{"formula": "Ga3Al2As3Sb2", "sg": "R3m", "xc": "PET-OMat-S (machine-learned potential)", "volume of the unit cell (hexagonal axes) [Å³]": 787.9, "number of formula units Z": 3, "volume per atom [Å³]": 26.26}